First-principles data

Al4GeO8 (C2/m), Mg on Al's site, site 4i at 0.24 0 0.64 | DD-RSH-CAM (remark: further charges may be stable) | transition level ε(0/-) measured from the VBM: 2.70 eV | transition level ε(0/-) measured down from the CBM: 5.44 eV